First-principles data

crystal  symmetry  system  functional  remark  result
Ga₂AsP (110)/Os interface  -  -  r²SCAN  -  interface energy per unit area 1.75 J m⁻²
intermetallic Y₂AuGa  No. 11  -  r²SCAN  -  closest Au–Ga contact distance 2.85 Å; closest Y–Au contact distance 2.99 Å
L21 AlZrCu₂(110) surface  -  top layer AlZrCu2, then AlZrCu2  r²SCAN  -  WF 4.39 eV
TiCoNiZn  F-43m  -  DFT-LDA  -  V/N 11.5 Å3/atom
NaIn4Ru3O14  C2  -  r²SCAN  -  theoretical bandgap energy 0.80 eV
intermetallic La₂AuIn₇  No. 99  -  r²SCAN  -  La 5d contribution to N(EF) in states per eV per La atom 0.45; La 4f contribution to N(EF) in states per eV per La atom 0.14; Au 5d contribution to N(EF) in states per eV per Au atom 0.066; In 5s contribution to N(EF) in states per eV per In atom 0.061; In 5p contribution to N(EF) in states per eV per In atom 0.14
AcIrAsO  P4/nmm  -  r²SCAN  -  zz component of the Ac electric-field-gradient tensor in its principal axis system 2.43 ×10²¹ V/m²; ηQ(Ac) 0.00; zz component of the As electric-field-gradient tensor in its principal axis system -7.30 ×10²¹ V/m²; ηQ(As) 0.00; As NQCC (absolute value) 54.9 MHz; max. NQR freq. (As) 27.4 MHz
CsK3H4S4  R3m  -  r²SCAN  doubtful: two programs disagree under PBEsol  c 10.04 Å
intermetallic TaNiGa  No. 216  -  r²SCAN  -  distance to the convex hull 0.0 meV/atom; cohesive energy 5.55 eV/atom; ρ_calc 11.1 g cm⁻³; ΔHf (incl. SOC) -0.395 eV/atom
BiMn3O8  P4332  -  r²SCAN+U  -  distance to the convex hull 123 meV/atom; ρ_calc 5.48 g cm⁻³; ΔHf (incl. SOC) -1.532 eV/atom
intermetallic Ti₂Ni₂AlBi  No. 122  Va_Ti  r²SCAN with HSE06 band edges  further charges may be stable  (0/-) level relative to the valence band maximum 0.21 eV; (0/-) level's depth below the conduction band minimum 0.45 eV; (-/2-) level relative to the valence band maximum 0.51 eV; (-/2-) level's depth below the conduction band minimum 0.15 eV; (2-/3-) level relative to the valence band maximum 0.55 eV; (2-/3-) level's depth below the conduction band minimum 0.11 eV
Hf4IrBi2  I4/mcm  -  r²SCAN  -  Drude plasma energy ħΩ_p 2.08 eV; vF,rms 3.32 ×10⁵ m/s; ρ·λ 39.7 ×10⁻¹⁶ Ω m²; minimum plasma frequency 1.46 eV; maximum plasma frequency 2.96 eV; resistivity scaling figure of merit ρλ for the best axis 18.0 ×10⁻¹⁶ Ω m²
K₂SeS  No. 186  +3% biaxial strain parallel to (0001)  GGA-PBEsol  -  lowest Γ-point phonon frequency excluding acoustic modes (imaginary reported as negative) 39.79 cm⁻¹
Pb₂SeI₂  No. 166  Hᵢ  r²SCAN+rVV10, against HSE06's band edges  -  donor energy level below the bottom of the conduction band 0.75 eV; EA − EV 1.11 eV; depth of the defect's deepest level from the nearer band edge 0.75 eV; formation energy of H_i⁺ at the VBM 0.75 eV
AlGa₂CuIr₂Zr₃  No. 38  -  r²SCAN  -  bulk elastic modulus 162 GPa
GaBaON  No. 29  -  r²SCAN  signs depend on the cell's orientation  ionic contribution to the Pockels coefficient r33 1.33 pm/V; ionic contribution to the Pockels coefficient r42 -1.68 pm/V; ionic contribution to the Pockels coefficient r13 -0.51 pm/V; ionic contribution to the Pockels coefficient r23 -0.05 pm/V; ionic contribution to the Pockels coefficient r51 0.03 pm/V
intermetallic Mo₃RuIrPt  No. 38  -  GGA-PBEsol  -  average DOS within approximately ±0.4 eV of the Fermi level 0.777 states/eV per atom
intermetallic Ac₃ThBi₄  No. 221  -  PBEsol with the coupling to phonons, with spin-orbit coupling  -  Sommerfeld constant γ calculated with spin-orbit interaction 9.25 mJ/(mol K²)
La5Al2Sb  I4/mcm  -  r²SCAN  -  nearest-neighbour Al–Al distance 2.78 Å; closest La–Al contact distance 3.25 Å; closest La–Sb contact distance 3.45 Å
Cu₂InGaO₄ (copper indium gallium oxide)  No. 164  -  r²SCANh  -  theoretical minimum direct energy gap 2.59 eV; theoretical electronic band gap Eg with SOC included 1.64 eV; ρ_calc 6.40 g cm⁻³; energy relative to competing phases 60 meV/atom
TiCrC₂ (titanium chromium carbide)  No. 160  with the lattice vectors of TiMoC₂  MGGAC  -  average DOS within approximately ±0.2 eV of the Fermi level 0.096 states/eV per atom
MoTi₅N₆ (molybdenum titanium nitride)  No. 123  -  PET-OMat-S (machine-learned potential)  -  lowest Γ-point phonon frequency excluding acoustic modes (imaginary reported as negative) -107.0 cm⁻¹
alpha-spodumene (AlLiSi₂O₆)  -  -  HSE  -  theoretical minimum direct energy gap 7.64 eV; theoretical electronic band gap Eg with SOC included 7.54 eV
tetragonal TaAs (001) on orthorhombic Si₂CN₄ (100)  -  -  r²SCAN+rVV10 with HSE06 band edges  this method failed a lab check: a barrier's change between two metals on one substrate  Schottky barrier to the conduction band 2.93 eV; Schottky barrier to the valence band 2.84 eV
tetragonal CuInS₂ (110)/cubic SiGe (110) interface  -  -  r²SCAN+rVV10  not checked against measurements  electron barrier from the substrate into the film -0.86 eV
stannite copper iron tin sulphide  -  300 K  r²SCAN  -  lattice thermal conductivity κL in the a direction 8.7 W m⁻¹ K⁻¹; κ_lat (b axis) 8.7 W m⁻¹ K⁻¹; κph ∥ c 8.8 W m⁻¹ K⁻¹
HfPdGeSi  Pmn21  -  vdW-DF-cx  doubtful: it includes the strain energy of another functional's geometry  formation energy from the elements -0.45 eV/atom
intermetallic SrPdZn₄  No. 51  -  r²SCAN  -  Drude plasma energy ħΩ_p 4.82 eV; vF,rms 6.56 ×10⁵ m/s; ρ·λ 15.2 ×10⁻¹⁶ Ω m²; minimum plasma frequency 3.39 eV; maximum plasma frequency 5.67 eV; resistivity scaling figure of merit ρλ for the best axis 11.9 ×10⁻¹⁶ Ω m²
Nd2CuO4-type PdLa₂O₄  -  with the lattice vectors of La₂CuO₄  r²SCAN  without LO-TO splitting  maximum zone-center phonon frequency (no LO-TO splitting) 611 cm⁻¹
In₂MoO₁₀Te₂  No. 14  -  r²SCAN+rVV10  -  zz component of the Mo electric-field-gradient tensor in its principal axis system -8.69 ×10²¹ V/m²; ηQ(Mo) 0.27; Mo NQCC (absolute value) 4.62 MHz; max. NQR freq. (Mo) 1.37 MHz
Al₄InAs₄Sb  No. 119  -  HSE  -  lattice constant a 4.141 Å; c 29.30 Å; ρ_calc 4.258 g cm⁻³; mean nearest-neighbour distance 2.509 Å; min. In–1NN distance 2.617 Å; d_max from In to its first coordination shell 2.617 Å
Cu₄MgCaSr₂P₄  No. 12  -  r²SCAN  -  average DOS within approximately ±0.4 eV of the Fermi level 0.103 states/eV per atom